Ni3TiO5 [P3] by r²SCAN+U (remark: the magnetic order is undecided) => highest magnetic moment on any atom 1.67 Bohr magnetons, μ0M 0.09 T, energy of the lowest non-ferromagnetic order relative to the ferromagnetic state -65 meV per magnetic atom
Fe3GaSi2 [P212121] by r2SCAN => highest magnetic moment on any atom 1.81 Bohr magnetons, μ0M 0.74 T, Fermi-level spin polarization magnitude 59 %, energy of the lowest non-ferromagnetic order relative to the ferromagnetic state 36 meV per magnetic atom